* NaNb6O15F [No. 38]: r2SCAN average Bader charge of Na 0.91 e, average Bader charge of Nb 2.92 e, average Bader charge of O -1.18 e, average Bader charge of F -0.71 e
* Rb2VBr5 [I4mm]: PET-OMat-S (machine-learned potential) formation energy -1.46 eV atom⁻¹
* LaCoAl6 [P4/mmm]: r2SCAN 3p orbital population per Al atom (occupied states) 2.1, Al 3p-band center vs. E_F (occupied states) -3.19 eV
* HfSi2 [No. 11]: PBEsol Debye temperature from elastic constants 459.6 K
* Ag6Zn3In [No. 11]: r2SCAN Ag 4d partial density of states at the Fermi level per eV per Ag atom 0.039, Zn 3d partial density of states at the Fermi level per eV per Zn atom 0.005, In 5s partial density of states at the Fermi level per eV per In atom 0.11, In 5p partial density of states at the Fermi level per eV per In atom 0.43
* BaTi4O9 [Pmmn], interstitial Ti, in the growth that favours it most: r2SCAN with HSE06 band edges (remark: further charges may be stable) formation energy with the Fermi level at midgap -3.35 eV
* CsGaPH [No. 156]: LDA (remark: without LO-TO splitting) ω_max(Γ) 1677 cm-1
* LaCuOSe [P4/nmm]: MS2 formation energy -2.07 eV atom⁻¹